Computed values

r2SCAN predicts that non-crystalline Si<sub>0.73</sub>Y<sub>0.15</sub>Al<sub>0.12</sub>O<sub>1.032</sub>N<sub>0.556</sub> (remark: a learned potential made the glass) has a ΔE<sub>form</sub> of -2.345 eV per atom.
r2SCAN+rVV10 predicts that Al<sub>4</sub>ZnS<sub>7</sub> (No. 31) has a B<sub>0</sub> of 29 GPa.
r2SCAN with HSE06 band edges gives a Cr atom occupying an Al lattice site in rhombohedral perovskite LAO (in the growth regime where the defect forms most readily) an energy of formation for net charge +3 with the electron chemical potential at the VBM of -3.39 eV, an energy of formation for net charge +2 with the electron chemical potential at the VBM of -2.78 eV, an energy of formation for net charge +1 with the electron chemical potential at the VBM of -1.67 eV, an energy of formation for net charge 0 with the electron chemical potential at the VBM of 0.15 eV and an energy of formation for net charge -1 with the electron chemical potential at the VBM of 5.67 eV.
PET-OMat-S (machine-learned potential) predicts that Cs2Ag2NiPdSe4 (Pmm2) has a lowest optical phonon frequency at Γ (imaginary shown as negative) of -47.25 cm^-1.
r2SCAN+rVV10 gives K3PmDy2S6 (C2/m) (remark: 4f levels left out) a theoretical direct gap E<sub>g</sub>^dir of 2.96 eV.
r2SCAN+rVV10 gives CuKTe (No. 194) a convex hull distance ΔE<sub>hull</sub> of 2 meV per atom, an atomisation energy per atom of 3.21 eV per atom, a calculated density of 4.56 g/cm3 and a ΔE<sub>f</sub> with SOC of -0.680 eV per atom.
r2SCAN predicts that Dy2Co3Si5 (C2/c) has a nearest-neighbour Co–Si distance of 2.24 Å and a nearest-neighbour Dy–Si distance of 2.84 Å.
r2SCAN+rVV10 gives Ba2InTe4 (P-1) an average Bader volume of Ba of 29.2 Å³, an average Bader volume of In of 23.2 Å³ and an average Bader volume of Te of 46.7 Å³.
HSE06 gives scheelite-type zirconium germanate(101) surface (top layer O, then Ge, O and O, from the bulk band edges) a surface ionization potential (IP) of 9.0 eV.
r2SCAN predicts that SrCa2Ir (Pnma) has an average partial charge on strontium by Bader partitioning of 1.07 e, an average partial charge on calcium by Bader partitioning of 1.07 e and an average partial charge on iridium by Bader partitioning of -3.21 e.
r2SCAN predicts that Ir<sub>2</sub>MgY<sub>2</sub> (No. 71) has a ρ × λ (worst axis) of 27.8 ×10⁻¹⁶ Ω m².
PBEsol gives Sb2O5 (C2/c) a theoretical VBM–CBM gap of 0.7 eV. Experiment gives Sb2O5 (phase not stated) a band gap of 3.0 eV (anodic passive film on the metal).
DD-RSH-CAM predicts that an O vacancy defect in Hf<sub>3</sub>Ba<sub>4</sub>O<sub>10</sub> (No. 139) (on the 4e position, fractional coordinates 0, 0, 0.07) (remark: further charges may be stable) has a (2+/+) charge transition level above the VBM of 4.09 eV, a (2+/+) charge transition level below the CBM of 2.34 eV, a (+/0) charge transition level above the VBM of 5.08 eV and a (+/0) charge transition level below the CBM of 1.36 eV.
r2SCAN gives Y<sub>3</sub>C<sub>12</sub>As<sub>2</sub> (No. 164) (spin-orbit: if heavy) a r2SCAN square-wire resistivity ρ (w = 8 nm, T = 300 K, any SOC correction included) of 29.8 μΩ cm.
r2SCAN+rVV10 predicts that YbFrI<sub>3</sub> (No. 63) has a nearest-neighbour Yb–I distance of 3.11 Å and a nearest-neighbour Fr–I distance of 3.92 Å.
Boltzmann equation in r2SCAN+U predicts that Mo<sub>4</sub>CoMgO<sub>8</sub> (No. 216) (temperature: 300) (remark: without scattering by spins) has a r2SCAN+U direction-averaged lattice thermal conductivity κ<sub>L</sub> at 300 K of 21.4 W/(m·K), a lattice thermal conductivity along the least conductive direction at 300 K (BTE, r2SCAN+U) of 21.41 W/(m·K) and a lattice thermal conductivity anisotropy κ<sub>max</sub>/κ<sub>min</sub> at 300 K (r2SCAN+U, BTE) of 1.00.
r2SCAN gives HgCu<sub>2</sub>SiS<sub>4</sub> (No. 121) (temperature: 600, carriers: holes, doping: 19) an AMSET input longitudinal modulus of 121 GPa.
AM05 gives Nb6GaPb (Pm-3) an enthalpy of formation of -0.1 eV per atom.
HSE06 predicts that lithium rhodanide (No. 62) has a theoretical direct gap E<sub>g</sub>^dir of 4.98 eV.
r2SCAN predicts that Ca<sub>2</sub>Sr<sub>2</sub>P<sub>2</sub>O(103) surface (No. 139) (top layer half a layer of Sr<sub>2</sub>Ca, then P) has a lowest empty surface level below the bottom of the conduction band of 0.88 eV and a directionally averaged tensile surface stress of 0.1 N/m.
HSE06 gives CuRb<sub>3</sub>Te<sub>2</sub> (No. 167) a theoretical VBM–CBM gap of 2.8 eV.
PBEsol predicts that BeSiBi<sub>2</sub> (No. 122) has an atomic volume of 27 A^3/atom.
r2SCAN+rVV10 gives MgCu<sub>2</sub> (110) on a BaSnO<sub>3</sub> (110) substrate a minimum atom–atom distance between film and substrate of 1.91 Å and an interface dipole Δ of -0.499 eV.
r2SCAN gives Ir<sub>7</sub>V (No. 225) (remark: metallic, and in good metals electrons carry most of the heat) an electronic heat conductivity λ<sub>e</sub> at 300 K by the Wiedemann–Franz–Lorenz law of 81 W/(m·K), a ratio of bulk modulus to shear modulus of 1.49, a longitudinal wave speed c<sub>L</sub> of 5.72 km s⁻¹, a transverse speed of sound of 3.40 km s⁻¹, a Debye-averaged speed of sound of 3.77 km s⁻¹, a T<sub>D</sub> of 465 K and a κ<sub>ph</sub>,min of 1.2 W/(m·K).
r2SCAN predicts that Ta<sub>7</sub>Ba<sub>2</sub>O<sub>8</sub>NS (No. 129) has an atomic volume of 15 A^3/atom.
r2SCAN+rVV10 predicts that LaCaAsS (No. 160) has an EFG V<sub>zz</sub> (Ca) of 0.25 ×10²¹ V/m², an asymmetry parameter η of the Ca EFG tensor of 0.00, a magnitude of C<sub>Q</sub>(Ca) of 0.247 MHz, a highest Ca NQR frequency of 0.053 MHz, an EFG V<sub>zz</sub> (La) of 2.10 ×10²¹ V/m² and an asymmetry parameter η of the La EFG tensor of 0.00.
r2SCAN predicts that PdTi<sub>3</sub>N (No. 63) has a N(E<sub>F</sub>) of 0.69 per eV per atom.
r2SCAN gives YRS (No. 139) a ρ × λ (worst axis) of 18.1 ×10⁻¹⁶ Ω m² and a transport spin polarization of 38 %.
r2SCAN+rVV10 with HSE06 band edges gives a vanadium atom occupying a Ga lattice site in GaInAg<sub>2</sub>Te<sub>4</sub> (No. 82) (in the growth regime where the defect forms most readily) (remark: further charges may be stable) an energy of formation for net charge +2 with the electron chemical potential at the VBM of 1.29 eV, an energy of formation for net charge +1 with the electron chemical potential at the VBM of 0.80 eV, an energy of formation for net charge 0 with the electron chemical potential at the VBM of 0.78 eV, an energy of formation for net charge -1 with the electron chemical potential at the VBM of 1.88 eV and an energy of formation for net charge -2 with the electron chemical potential at the VBM of 3.93 eV.
r2SCAN gives ZrSnO4 (I-4m2) a mean on-site force constant Φ<sub>ii</sub> of Zr of 399 N/m, a mean on-site force constant Φ<sub>ii</sub> of Sn of 418 N/m and a mean on-site force constant Φ<sub>ii</sub> of O of 222 N/m.
vdW-DF-cx predicts that the (100) surface of WCr5 (C2/m) (8.6 Å film) has an electronic DOS in a window of about ±0.2 eV centered on the Fermi energy of 0.963 states/eV per atom.
r2SCAN+rVV10 predicts that GaCuBa<sub>2</sub> (No. 160) has an enthalpy of formation of -0.2 eV per atom.